DFT results

When Ba2NiRuO6 (Fm-3m) is calculated with r2SCAN+U, the Ba-5d N(E_F) per eV per Ba atom is 0.10, the Ni-3d N(E_F) per eV per Ni atom is 0.073, the Ru-4d N(E_F) per eV per Ru atom is 2.44 and the O-2p N(E_F) per eV per O atom is 0.65. We ran r²SCAN on tetragonal La3Cu4Sb4O2 (I4/mmm, No. 139) and found that its absorption cross section per particle volume (C_abs/V) for a small sphere immersed in water, 400 to 700 nm is 14 μm²/μm³ and its absorption cross section per particle volume (C_abs/V) for a small sphere immersed in water, 700 to 1350 nm is 6.5 μm²/μm³. We ran r2SCAN+rVV10 on tetragonal SrCdBi2 (I4/mmm, No. 139) and found that its lightness (L*) is 73, its CIELAB a* is 0.00, its CIELAB b* is -11 and its C* is 11. We ran r²SCAN on cubic CaZrAl4 (F-43m, No. 216) and found that its calculated band-gap energy is 0.00 eV. When orthorhombic Hf2Pt2CuZn (Ibam, No. 72) is calculated with r²SCAN, the Re(ε) at 633 nm is -0.35 and the Im(ε) at 633 nm is 25. We ran r²SCAN on the (111) surface of Ga4As3N (P-43m) (ending in 3 Ga over As3N and, on the other side, ending in Ga over As3N) and found that its mean E_surf is 0.90 J m-2 and its mean tensile surface stress τ (in-plane average) is 2.4 N/m. We ran r²SCAN on triclinic Ti4TaNb2 (P-1, No. 2) and found that its elastic constant C44 is 40.2 GPa, its elastic constant C55 is 32.4 GPa, its elastic constant C66 is 45.7 GPa, its elastic constant C14 is -0.7 GPa, its elastic constant C15 is -2.3 GPa and its elastic constant C16 is 2.4 GPa. When cubic MgPd2Ga (Fm-3m, No. 225) is calculated with r²SCAN, the shear modulus μ is 35.3 GPa, the elastic modulus is 97.5 GPa, the ν is 0.38, the crystallographic density D_x is 8.56 g/cc, the bulk modulus (K) is 135 GPa and the universal anisotropy index A^U is 4.5. We ran r²SCAN on tetragonal YInV2O8 (I-4m2, No. 119) and found that its powder d_eff is 0.11 pm/V, its maximum second-order NLO coefficient d for co-polarized fundamental and SH waves is 0.16 pm/V and its Miller's delta is 0.003 pm/V. We ran HSE06, as a correction to r2SCAN+rVV10 on the (102) surface of Hg2InGaAl2S8 (P-4) (remark: a learned potential puts a cut that couldn't be used 0.09 J/m² lower) and found that its HSE06 E_vac − E_VBM at the most stable surface is 7.21 eV and its E_vac − E_C (HSE06) is 4.19 eV. We ran HSE06 on tetragonal Tl2ReCl5F (I4mm, No. 107) and found that its calculated band-gap energy is 2.81 eV. When Au5Bi2 (C2/m) is calculated with r²SCAN, the mean atoms-in-molecules (AIM) basin volume for Au is 20.7 Å^3 and the mean atoms-in-molecules (AIM) basin volume for Bi is 24.0 Å^3.